Ni2In-type FeMnGe (P6$_{3}$/mmc)
functional: r2SCAN
bare Drude plasma energy: 5.17 eV
smallest principal value of unscreened ħω_p: 4.90 eV
lowest plasmon energy ħω_pl: 19.27 eV
−ε$_{1}$/ε$_{2}$ at 633 nm: 0.02
solar absorptance of an opaque sample: 43 %
VLT (10 nm film): 27 %

PtPd$_{4}$MgSb (P4/mmm)
functional: r2SCAN
bare Drude plasma energy: 4.72 eV
smallest principal value of unscreened ħω_p: 4.27 eV
−ε$_{1}$/ε$_{2}$ at 633 nm: 0.29
solar absorptance of an opaque sample: 37 %
VLT (10 nm film): 21 %
spectral extent of optical hyperbolicity: 0.00 eV

PdNi$_{3}$La$_{2}$Sb$_{4}$ (P-4m2)
functional: r2SCAN
bare Drude plasma energy: 3.61 eV
smallest principal value of unscreened ħω_p: 2.88 eV
lowest plasmon energy ħω_pl: 14.66 eV
solar absorptance of an opaque sample: 46 %
VLT (10 nm film): 30 %
spectral extent of optical hyperbolicity: 0.00 eV

Y2FeB (R3m)
functional: r²SCAN+rVV10
bare Drude plasma energy: 2.51 eV
smallest principal value of unscreened ħω_p: 1.64 eV
lowest plasmon energy ħω_pl: 7.35 eV
−ε$_{1}$/ε$_{2}$ at 633 nm: 0.06
solar absorptance of an opaque sample: 43 %
VLT (10 nm film): 26 %